- Si6B7P7H36 (R3): DFT-r2SCAN unit cell volume (hexagonal axes, 168 atoms) 7427 Å³
- NaFeN (P63mc): DFT-PBEsol unit cell volume (6 atoms) 74.67 Å³
- BrF3 (P212121, No. 19): r2SCAN+rVV10 unit cell volume (Z = 4) 244.5 Å³
- Ta2V3W (R-3m, No. 166): revTPSS unit cell volume (hexagonal axes) 274.9 Å³, number of atoms in the cell 18, volume per atom 15.27 Å³